First-principles data

With r2SCAN+rVV10, we obtain for Gd2AsBr2 (space group P-3m1) a magnetic moment of 0.00 μB per atom. Calculations on CoP2O7 (space group P2_1) with r2SCAN+U yield a magnetic moment of 0.00 μB per atom. Calculations on NpPS (space group Cm) with r²SCAN yield a magnetic moment of 0.00 μB per atom. With r2SCAN+rVV10, we obtain for Hf4TlTe5 (space group P-6m2) a magnetic moment of 0.00 μB per atom. With r²SCAN, we obtain for Ni3Ge (space group P63/mmc) a magnetic moment of 0.00 μB per atom. With r²SCAN, we obtain for Pd3Na2O4 (space group Immm) a magnetic moment of 0.00 μB per atom. Calculations on Fe4IrIn5 (space group P4/mmm) with PBEsol yield a magnetic moment of 0.79 μB per atom. With r²SCAN, we obtain for GdB3O6 (space group C2/c) a magnetic moment of 0.70 μB per atom.